DSH predicts that Rb₂Mg₂PAs in P4mm, no. 99 has a calculated band gap of 2.34 eV.